Simulation summary

LiYRhAs [F-43m] | PBEsol on HSE06 bands + SOC | direction-averaged hole drift mobility at 300 K 170.7 cm2/V·s